First-principles data

| formula | symmetry | functional | remark | ratio of bulk modulus to shear modulus | longitudinal wave speed cL [km s⁻¹] | S-wave velocity VS [km s⁻¹] | mean sound velocity vm [km s⁻¹] | Debye temperature TD [K] | theoretical minimum κL [W/m·K] |
|---|---|---|---|---|---|---|---|---|---|
| monoclinic Ti2CoPt | P2/m, No. 10 | r²SCAN | metallic, and in good metals electrons carry most of the heat | 2.74 | 5.01 | 2.48 | 2.78 | 340 | 0.94 |
| hexagonal ZrNiAl | P-62c, No. 190 | r²SCAN | metallic, and in good metals electrons carry most of the heat | 1.97 | 6.34 | 3.49 | 3.89 | 461 | 1.2 |
| tetragonal Sc5Ni4Al | P4/mmm, No. 123 | r²SCAN | metallic, and in good metals electrons carry most of the heat | 2.25 | 5.87 | 3.10 | 3.47 | 407 | 1.0 |
| tetragonal Sr3Sc2O5Br2 | I4/mmm, No. 139 | r²SCAN+rVV10 | - | 1.50 | 5.10 | 3.03 | 3.35 | 385 | 0.92 |
| monoclinic ScWN3 | P21/m, No. 11 | r²SCAN | - | 1.80 | 5.13 | 2.90 | 3.22 | 403 | 1.1 |
| orthorhombic CsSiB3O7 | Pna21, No. 33 | r²SCAN | - | 1.54 | 4.31 | 2.54 | 2.82 | 352 | 0.92 |
| orthorhombic Mg7Sn2Bi2 | Cmmm, No. 65 | r²SCAN | - | 1.60 | 3.81 | 2.22 | 2.47 | 241 | 0.49 |
| Sn2Se3S | Pmn21 | r²SCAN+rVV10 | - | 1.57 | 3.32 | 1.95 | 2.16 | 219 | 0.46 |